Simulation summary

| crystal | space group | functional | remark | magnetic moment [μB/formula unit] |
|---|---|---|---|---|
| tetragonal Sr₃Ru₂O₇ | I4/mmm | EV93 | - | 4.05 |
| hexagonal Cs₃Al₂H₃F₆ | P6₃/mmc | r2SCAN+rVV10 | - | 0.00 |
| hexagonal CsVI₃ | P6₃/mmc | r2SCAN | not the ground state | 3.0 |
| Co2Ni | I41/amd | EV93 | - | 4.05 |
| Li3Au2Ge2 | R-3m | r2SCAN | - | 0.00 |
| tetragonal Rb₂Na₃Mg₂Sb₆ | P4mm | r2SCAN | - | 0.00 |
| trigonal Sb₆Te₇Se₂ | P-3m1 | r2SCAN+D4 | - | 0.00 |
| tetragonal KLiO₂ | P4/nmm | r2SCAN | - | 0.00 |